Computed values

Crystal, Space group, Case, Theory, Remark, Monte Carlo electron mobility along the field [cm²/Vs]
sulvanite-type Cu3NbS4, P-43m, "bands: hse06, direction: fastest, kelvin: 300, field: 100, length: 50, deformation: 1.93", "ensemble Monte Carlo (on r2SCAN's valleys corrected by HSE06, with an input set by hand)", with an input chosen by hand, 33
LiBeP, R3m, "bands: hse06, direction: fastest, kelvin: 300, field: 100, length: 50, deformation: 0.79", "ensemble Monte Carlo (on r2SCAN's valleys corrected by HSE06, with an input set by hand)", with an input chosen by hand, 420